Simulation summary

tetragonal ordered LiBeP₀.₅Sb₀.₅ in P4mm / DFT-PBEsol (remark: doubtful: two programs disagree under PBEsol) / in-plane (⊥ c) lattice thermal conductivity at room temperature: 6.024 W m⁻¹ K⁻¹